Al2O3 covered by crystalline Cu3Ni, with 7 interfacial O atoms per nm² was studied in r2SCAN (remark: a learned potential made the glass), where its work function of the separated electrode equals 5.841 eV and its unrelaxed work of adhesion equals 2.709 J m⁻².
Within r2SCAN+rVV10, the (310) surface of ScNb4Te4 (space group I4/m) is found to have a vacuum work function of 4.09 eV.
the hafnium zirconium oxide HfZrO4 (space group I41md, No. 109) was studied in r2SCAN, where its band center of the strongest IR absorption equals 264 1/cm, its integrated molar absorption coefficient of the strongest IR band equals 2415 km/mol, its total intensity of the IR-active modes equals 8411 km/mol and its largest ω_LO among the polar modes equals 738 1/cm.
HfBr3 (space group P63/mcm) was studied in r2SCAN+rVV10, where its Fermi-level density of states g(E_F) in the presence of SOC equals 0.27 per eV per atom.
RbLuGeSe3 (space group P21/m) was studied in HSE06, where its theoretical band gap equals 1.54 eV.
Fr2Pt3Te4 (space group Fmmm) was studied in r2SCAN+rVV10, where its splitting of the top two valence bands equals 0.29 eV.
intermetallic Ca2MgRh3 (space group P63/mmc, No. 194) was studied in r2SCAN, where its 3d-projected local density of states at the Fermi level per eV per calcium atom equals 0.14 and its 4d-projected local density of states at the Fermi level per eV per rhodium atom equals 0.77.
Al2Ge2O7 (11-1) (space group C2/c, No. 15) was studied in r2SCAN, where its surface energy σ equals 1.18 J m⁻².
Within r2SCAN+U, NiHg2PoO6 (space group R-3, No. 148) is found to have a formation energy from the elements of -0.72 eV/atom.
pectolite (NaCa2Si3O9H) was studied in r2SCAN, where its formation energy relative to the convex hull equals 0.0 meV/atom, its cohesive energy of the solid equals 5.88 eV/atom and its ρ equals 2.88 g/cm^3. When it is measured, the density is 2.86 g/cm³ (pectolite, specific gravity).
Ag3HS2 (space group R-3m) was studied in r2SCAN, where its formation energy from the elements equals -0.10 eV/atom.
Within r2SCAN, the vanadium tantalum nitride V3TaN (space group Pm-3m, No. 221) is found to have a ρ of 9.157 g/cm^3, an average nearest-neighbour interatomic distance of 2.155 angstrom, a cell parameter a of 3.980 angstrom and a V-site bond length averaged over the 2 nearest neighbours of 1.990 angstrom.
the tantalum gold carbide Ta4Au4C3 (space group R-3m, No. 166) was studied in r2SCAN, where its ρ equals 16.28 g/cm^3, its energy relative to competing phases equals 4 meV/atom, its cohesive energy of the solid equals 6.67 eV/atom and its DOS at the Fermi level equals 0.29 per eV per atom.
Na2MoCl6 (space group R-3) was studied in r2SCAN+U+rVV10, where its saturation magnetic polarisation J_s equals 0.11 T.
intermetallic CaAg2In2 (space group C2/m, No. 12) was studied in r2SCAN, where its electric field gradient V_zz at Ca equals 2.51 ×10²¹ V/m², its Ca quadrupolar asymmetry parameter η_Q equals 0.79, its absolute value of eQV_zz/h at the calcium nucleus equals 2.48 MHz, its highest zero-field quadrupole resonance frequency of the Ca nuclei equals 0.496 MHz, its electric field gradient V_zz at Ag equals 11.5 ×10²¹ V/m² and its Ag quadrupolar asymmetry parameter η_Q equals 0.08.
Within r2SCAN, intermetallic BaIr2Sn4 (space group Pnma, No. 62) is found to have an average Bader charge of Ba of 1.13 e, an average Bader charge of Ir of -1.35 e and an average Bader charge of Sn of 0.39 e.
Within r2SCAN, Y3P2Te (space group P-3m1) is found to have a 4d-projected local density of states at the Fermi level per eV per yttrium atom of 0.37, a 3p-projected local density of states at the Fermi level per eV per phosphorus atom of 0.042, a 5s-projected local density of states at the Fermi level per eV per tellurium atom of 0.003 and a 5p-projected local density of states at the Fermi level per eV per tellurium atom of 0.052.
Within r2SCAN, Sc5C3N (space group P63mc, No. 186) (remark: doubtful: the gap is so narrow that the bands may be inverted) is found to have a CBM effective mass of 0.97 m_0.
the tantalum phosphide Ta12P7 (space group P-6, No. 174) was studied in r2SCAN, where its reflectivity at 450 nm equals 53 %, its reflectivity at 550 nm equals 55 %, its reflectivity at 633 nm equals 60 % and its reflectivity at 650 nm equals 60 %.
the potassium radium chloride KRaCl3 (space group R-3, No. 148) was studied in r2SCAN+rVV10, where its theoretical minimum direct band gap equals 5.40 eV and its theoretical E_gap with SO coupling equals 5.33 eV.
Within HISS, SrTi2Ir3 (space group P4/mmm) (remark: without LO-TO splitting) is found to have a highest-frequency Γ mode without LO–TO splitting of 373 1/cm.
BeAs2 (space group C2/c) was studied in HSE06 + SOC, where its Seebeck coefficient S of the undoped material at 600 K equals 32 uV/K and its Seebeck coefficient S of the undoped material at 900 K equals 16 uV/K.
Within r2SCAN, intermetallic Ho2Pd2Pb (space group P4/mbm, No. 127) is found to have a number of 6p electrons per lead atom in filled states of 2.8 and an occupied Pb 6p band centre relative to E_F of -2.60 eV.
Negative charge carriers (e⁻) in strontium gallium arsenide SrGa2As2 (space group P2/m, No. 10) was studied in r2SCAN + SOC (remark: The undoped crystal's own electrons and holes change the coefficient by 10 μV/K or more up to 10¹⁸ per cm³ at 900 K, and the second set's often at heavier doping and lower temperature too. Those values hang on the gap, and on giving electrons and holes the same relaxation time. r2SCAN usually makes a gap too narrow. HSE06 gives these bands a gap of 0.83 eV), where its maximum PF/τ at 300 K equals 12 ×10¹⁰ W/(m K² s), its maximum PF/τ at 600 K equals 34 ×10¹⁰ W/(m K² s) and its maximum PF/τ at 900 K equals 55 ×10¹⁰ W/(m K² s).
the strontium iridium nitride Sr2IrN2 (space group I4/mmm, No. 139) was studied in r2SCAN, where its ρ equals 6.88 g/cm^3, its energy relative to competing phases equals -11 meV/atom, its cohesive energy of the solid equals 4.77 eV/atom and its DOS at the Fermi level equals 0.47 per eV per atom.
the rubidium calcium cerium bromide RbCaCeBr6 (space group P-31c, No. 163) was studied in r2SCAN+U, where its saturation magnetic polarisation J_s equals 0.032 T.
Within HSE06, YVO4 (space group I41/amd) is found to have a min. optical phonon freq. at Γ (imag. as negative) of 105.3 1/cm.
Sc3IrGaAl2Ge2 (space group Amm2) was studied in LDA, where its volume per atom equals 16.6 A^3/atom.
Within HSE12s, intermetallic Pt4CuSn (space group C2/m, No. 12) is found to have a mean density of states in a window of roughly ±0.2 eV centred on E_F of 0.334 states/eV per atom.
ordered In0.25Al0.75P0.5As0.5 (space group R3m, No. 160) (at a pressure of 6 GPa) was studied in DD-PBE0, where its theoretical direct band gap equals 2.708 eV.
Within r2SCAN, a (010) film of Co5NiGa6 (about 12 Å thick ({110} on the underlying cubic axes), with Ru for the outermost Co) is found to have a vacuum work function of 4.81 eV.
ordered CaMg0.5Zn0.5Bi2 (space group I-4m2, No. 119) was studied in r2SCAN+rVV10, where its plasma energy equals 4.07 eV, its root-mean-square Fermi velocity equals 9.37 ×10⁵ m/s, its λ × ρ_0 equals 37.4 ×10⁻¹⁶ Ω m², its minimum plasma frequency equals 0.77 eV, its largest principal value of ω_p equals 4.95 eV and its ρλ product along the best axis equals 26.7 ×10⁻¹⁶ Ω m².